ZnSnAs<sub>2</sub> (zinc tin arsenide) (P-4m2), at a temperature of 300 K
functional: r2SCAN+rVV10
lattice thermal conductivity along the a axis: 22 W/m·K
lattice thermal conductivity along [010]: 22 W/m·K
κ<sub>lat</sub> (c axis): 19 W/m·K
measured: ZnSnAs2 (I-42d): thermal conductivity 7.4 W/(m K) (298 K); ZnSnAs2 (chalcopyrite, I-42d): thermal conductivity 15 W/(m K) (300 K)

ZrPd2Au (I4/mmm), at 5 GPa
functional: HSE06
softest optical mode frequency at q = 0 (negative if unstable): 128.7 1/cm

KNaTeBr<sub>6</sub> (P312), ε = +1% along [11-20], all other strain components zero
functional: B3PW91
computed VBM–CBM gap: 3.7 eV

Ba<sub>2</sub>SrSnS<sub>4</sub> (Imma)
functional: HSE06
computed VBM–CBM gap: 2.3 eV

ordered inverse spinel manganese orthotitanate, at a temperature of 600 K
functional: r2SCAN+U
lattice thermal conductivity along the a axis: 3.6 W/m·K
lattice thermal conductivity along [010]: 3.6 W/m·K
κ<sub>lat</sub> (c axis): 3.8 W/m·K

Tl<sub>2</sub>MgO<sub>4</sub> (Imma)
functional: r2SCAN
NN Mg–O separation: 2.10 Å
NN Tl–O separation: 2.16 Å

NbCrSe<sub>5</sub> in bilayer form
functional: r2SCAN+rVV10
remark: this method failed a lab check: work of separation
separation work: 0.435 J/m²

Cs<sub>2</sub>SeS<sub>2</sub> (Cmc2<sub>1</sub>), -3% [001] uniaxial strain
functional: PBEsol
mean atomic volume: 33 Å³ per atom